Simulation summary

Hg₃SnTe₂F₆ (space group P3̄m1) was studied in r²SCAN+rVV10, where its hole eff. mass (ab plane) equals 1.9 m_0 and its effective mass of holes in the c direction equals 1.7 m_0. Zirconium at the gallium position in GaN (gallium nitride) was studied in DFT-HSE06 (remark: shallow levels aren't counted), where its lowest-energy charge state throughout the bandgap equals 1 e. Within r²SCAN+U, MgZn2Fe3O8 (space group R-3m) is found to have a Zn 3d projected DOS at the Fermi level (states/eV per Zn atom) of 0.073, a Fe 3d projected DOS at the Fermi level (states/eV per Fe atom) of 0.37 and an O 2p projected DOS at the Fermi level (states/eV per O atom) of 0.57. Within DFT-r2SCAN, Ti₂Mn (space group Cmcm) is found to have an electric field gradient (EFG) V_zz at manganese nuclei of 1.70 ×10²¹ V/m², a η_Q(Mn) of 0.35, a Mn quadrupolar coupling constant C_Q (absolute value) of 13.6 MHz and a highest Mn NQR frequency of 3.98 MHz. ordered GaP₀.₆As₀.₄ (space group C2) was studied in DFT-PBEsol, where its cell volume per atom equals 21.1 Å3/atom. Within DFT-PBEsol, Hf₆In₅Sb (space group Cmmm) is found to have a Debye temperature Θ_D from the average sound velocity of 235.6 K. Ba2Sr3CaMg2Si4O16 (space group P3m1) was studied in DFT-r2SCAN, where its maximum clamped-ion Pockels coefficient equals 0.04 pm/V. Zn₃Fe₁₄O₂₄ (space group Imm2) was studied in r²SCAN+U, where its net magnetization equals 0.98 μB per atom. Within DFT-r2SCAN, Co₃Ga₂Al₂ (space group R3̄m) is found to have a plasma frequency ω_p of 3.09 eV, a square root of the mean-square Fermi velocity of 3.21 ×10⁵ m/s, a product of electrical resistivity ρ and carrier mean free path λ of 18.8 ×10⁻¹⁶ Ω m², a lowest plasma frequency ω_p of 2.30 eV, a maximum plasma frequency of 3.42 eV and an electrical resistivity times electron mean free path (ρ·λ) for transport along the best axis of 15.9 ×10⁻¹⁶ Ω m². Within r²SCAN+rVV10 shifted to the HSE06 gap, C₁₂H₈Cu₃N₁₄O₆ (space group P1̄) is found to have a n(0) of 1.88, an optical dielectric constant of 3.53, a refractive index at a wavelength of 589 nm of 1.95, a static electronic birefringence of 0.420, a birefringence (λ = 589 nm) of 0.481 and a constringence of 15. Within DFT-r2SCAN, Ca₂Au₅Ge₃ (space group Ibam) is found to have a cell volume per atom of 20.6 Å3/atom. Ba₃Pt₈In (space group R3m) was studied in DFT-r2SCAN, where its cell volume per atom equals 20.5 Å3/atom.